Computed values

Compound  Symmetry  Theory  Cell volume (Z = 2) [Å³]
wurtzite CuI  P6₃mc, hexagonal  PET-OMAD-S (machine-learned potential)  105.7